{"formula": "Ca3 Se4 Sn1", "sg": "Pm-3m, #221", "xc": "PBE0-1/3", "remark": "doubtful: it includes the strain energy of another functional's geometry", "energy of mixing ΔE_mix (reference states: SnSe and CaSe, both in space group Fm-3m) [meV/atom]": 53.40}